First-principles data

Compound	Symmetry	Case	Method	Remark	Result
sulvanite-type copper tantalum sulfide	-	n-type conduction	r²SCAN + SOC	-	S at carrier concentration 1e+18 cm⁻³ and T = 300 K -641 μV K⁻¹; S at carrier concentration 1e+19 cm⁻³ and T = 300 K -443 μV K⁻¹; S at carrier concentration 1e+20 cm⁻³ and T = 300 K -248 μV K⁻¹; S at carrier concentration 1e+21 cm⁻³ and T = 300 K -86 μV K⁻¹
Na3O3SeV	R3c, #161	-	r2SCAN	-	me* 8.30 m_e
ZnBeSe2	P-4m2	(001) surface, ending in half a plane of Zn over Se, from the bulk band edges	HSE06	-	surface IP 5.66 eV
GaSeTeTl	P-6m2, #187	-	HSE06+D3(BJ)	-	calculated minimum direct energy gap 0.267 eV
C4H8CrO5	C2/c, #15	-	HSE06	-	largest magnitude of the magnetisation integrated over one Cr-centred atomic sphere 2.92 Bohr magnetons
CoGa2MnRh4	P4/mmm, #123	-	r²SCAN + SOC	-	spin magnetisation 0.83 T
CuLi2Sn	F-43m, #216	-	r²SCAN, for its lowest face	-	γs 0.66 J/m^2; Φ 2.79 eV
CoO3Tc	R3c, #161	-	r2SCAN	-	maximum local moment m_max 2.47 Bohr magnetons; μ_0M_s 0.00 T; E(lowest non-FM order) − E(FM) -166 meV per magnetic atom
CPbSn2	Pmn2_1, #31	-	rSCAN	doubtful: it includes the strain energy of another functional's geometry	formation enthalpy 0.67 eV/atom
SiTi3Zn2	P4/mmm, #123	-	LDA (VWN)	-	density of states within about 0.2 eV of the Fermi energy 0.930 states/eV per atom
Ba5Ho8Mn4O21	I4/m, #87	-	r²SCAN+U	-	principal component of the electric field gradient at the manganese site 4.64 ×10²¹ V/m²; Mn-site field-gradient asymmetry parameter 0.18; unsigned quadrupole coupling constant (QCC) of Mn 37.0 MHz; highest-frequency Mn NQR line 11.0 MHz
InSbSe	Cm, #8	vacancy on the Se sublattice, Wyckoff 2a (0.89, 0, 0.22), at the chemical potential limit that most favors the defect	r²SCAN+rVV10 with HSE06 band edges	further charges may be stable	midgap formation energy 1.36 eV
InLaTe2	Amm2, #38	-	r²SCAN+rVV10	-	vibrational free energy at 50 K 16 meV per atom; vibrational free energy at 100 K 9 meV per atom; vibrational free energy at 200 K -22 meV per atom; vibrational free energy at 298 K -64 meV per atom; vibrational free energy at 600 K -239 meV per atom; vibrational free energy at 1000 K -531 meV per atom
CaGe2PtSi	I4mm, #107	-	SCAN	-	calculated Eg 0.00 eV
C13H14N3O4P	C2, #5	-	r²SCAN+rVV10	-	me* 11.00 m_e
La2MgRuO6	R-3	-	r2SCAN	-	principal component of the electric field gradient at the oxygen site 5.09 ×10²¹ V/m²; O-site field-gradient asymmetry parameter 0.24; unsigned quadrupole coupling constant (QCC) of O 3.15 MHz; highest-frequency O NQR line 0.934 MHz
Hf3Co8Au	R3m	-	r2SCAN	-	volume per atom 13.4 Å3/atom
ScCu2GeP	I4mm	-	HSE06	doubtful: it includes the strain energy of another functional's geometry	formation enthalpy -0.47 eV/atom
Cl6MgSrTl2	R-3, #148	-	HSE06	-	calculated Eg 5.27 eV
LiPbPuCl6	P-31c	-	r²SCAN+U	-	Pu local moment 4.72 Bohr magnetons
Ra4S3Se3Sr2	C2, #5	-	PET-MAD-S 1.6+D3(BJ) (machine-learned potential)	-	VRH shear modulus G 22.70 GPa; Hill Young's modulus EH 58.33 GPa; highest Γ-point phonon frequency of the simulation cell 225.9 cm^-1; alloy formation enthalpy from the Immm parent compounds Ra2SrS3 and Ra2SrSe3 8.578 meV per atom; Hill-averaged Poisson ratio 0.285; vL (polycrystal) 3.639 km/s
Ga3Pt2Sc2Sn	Cm, #8	-	r2SCAN	-	volume per atom 17.8 Å3/atom
TbRu2Ge2	I4/mmm	-	r2SCAN	-	average Bader volume per Tb atom 17.0 Å3; average Bader volume per Ru atom 18.9 Å3; average Bader volume per Ge atom 16.7 Å3
SrMgAg5	I-4m2	(100) surface, 3.6 Å film	r²SCAN+SOC	-	density of states within about 0.2 eV of the Fermi energy 0.377 states/eV per atom